First-principles data

PdAuIn4Sb4 (C222) by GGA-PBEsol -> conventional cell volume 486.9 Å³, number of atoms in the cell 20
K2TaNbSe6 (P4/mmm) by DFT-LDA -> conventional cell volume 251.9 Å³, number of formula units Z 1